Calculated properties

SiO2 (Cm) / r²SCAN / net magnetic moment 0.00 μB per formula unit
CsCl-type CoSi (Pm-3m) / LDA / magnetic moment 0.30 μB per formula unit
L12 Ni3Fe (Pm-3m) / PBE / net moment 4.73 μB/formula unit
hexagonal Zr<sub>3</sub>Al<sub>3</sub>C<sub>5</sub> (P6<sub>3</sub>/mmc) / r²SCAN / magnetic moment 0.00 μB per formula unit